Simulation summary

When HgIn4As4Se (space group R3m) (+1.5% shear strain between [0001] and [1-100]) is calculated with PET-OMat-S+D3(BJ) (machine-learned potential), the total energy per atom referenced to zero strain is 0.350 meV/atom and the tangential stress is 0.274 GPa.

When orthorhombic LiAgCaBr<sub>4</sub> (space group Imma) is calculated with r2SCAN+rVV10, the cell volume per atom is 28 Å3/atom.

We ran DFT-r2SCAN on orthorhombic Ir<sub>3</sub>Ga (space group Imm2) and found that its Bader partial charge averaged over Ir sites is -0.29 e and its Bader partial charge averaged over Ga sites is 0.87 e.

We ran r2SCAN+U on monoclinic In<sub>2</sub>NpBr<sub>6</sub> (space group P2<sub>1</sub>/c) and found that its formation energy is -1.3 eV/atom.

We ran DFT-r2SCAN on tetragonal CsK<sub>2</sub>IrO<sub>4</sub> (space group I4/mmm) and found that its m* of holes parallel to the (001) plane is 9.7 m_0 and its hole effective mass along c is 46 m_0.

When tetragonal CdAs<sub>2</sub> (space group I4<sub>1</sub>22) is calculated with r2SCAN + SOC (remark: The undoped crystal's own electrons and holes change the coefficient by 10 μV/K or more up to 10¹⁸ per cm³ at 600 K and up to 10¹⁹ at 900 K, and the second set's often at heavier doping and lower temperature too. Those values, of which some even have their sign reversed, hang on the gap, and on giving electrons and holes the same relaxation time. r2SCAN usually makes a gap too narrow. HSE06 gives these bands a gap of 0.93 eV), the thermoelectric power of the undoped crystal at 300 K with density-of-states scattering is -637 μV K⁻¹, the thermoelectric power of the undoped crystal at 600 K with density-of-states scattering is -506 μV K⁻¹ and the thermoelectric power of the undoped crystal at 900 K with density-of-states scattering is -377 μV K⁻¹.

We ran r2SCAN+rVV10 on a film of WC-type MoP(10-11) on tetragonal Cu<sub>2</sub>HgSiTe<sub>4</sub>(110) (remark: this method failed a lab check: work of separation) and found that its work of separation (WoS) is 1.72 J/m2.

We ran r2SCAN+rVV10 with HSE06 band edges on Fe on Lu's site in TlLuTe2 (space group R-3m) (in the growth that favours it most) (remark: further charges may be stable) and found that its E<sub>form</sub> at the VBM (q = -1) is 0.45 eV, its E<sub>form</sub> at the VBM (q = -2) is 1.07 eV and its E<sub>form</sub> at the VBM (q = -3) is 2.17 eV.

When CaMg2Sn3 (space group Cmmm) is calculated with DFT-r2SCAN, the first-neighbor distance r(Mg–Sn) is 3.13 Å and the first-neighbor distance r(Ca–Sn) is 3.24 Å.

When monoclinic Sc<sub>5</sub>TaC<sub>4</sub> (space group C2/m) is calculated with DFT-r2SCAN, the D<sub>calc</sub> is 5.07 g/cm³, the E<sub>hull</sub> (compound itself excluded from the hull) is -1 meV/atom, the cohesion energy is 6.53 eV/atom and the electronic DOS g(E<sub>F</sub>) is 0.31 per eV per atom.

We ran DFT-r2SCAN on rhombohedral BaCaPb<sub>2</sub>Sn<sub>2</sub> (space group R-3m) and found that its E<sub>hull</sub> (compound itself excluded from the hull) is 44 meV/atom and its electronic DOS g(E<sub>F</sub>) is 0.05 per eV per atom.

We ran DFT-HSE06 on RbCu3TeSe (space group P3m1) and found that its lowest optical-branch frequency at the BZ center (negative for an imaginary mode) is 55.58 cm-1.